First-principles data

1. HfTi2N3 (space group Immm, orthorhombic): PBEsol + spin-orbit coupling superconducting gap 1.1 meV, gap spread 44 %, London penetration depth 36 nm, coherence length 78 nm, Sommerfeld coefficient with phonon enhancement 9.0 mJ/(K² mol of formula units), states of both spins at Fermi level 0.38 per eV per atom
2. SrPtSb (space group P-6m2, hexagonal): PBEsol + spin-orbit coupling superconducting gap 0.14 meV, gap spread 65 %, London penetration depth 53 nm, coherence length 670 nm, Sommerfeld coefficient with phonon enhancement 5.3 mJ/(K² mol of formula units), states of both spins at Fermi level 0.49 per eV per atom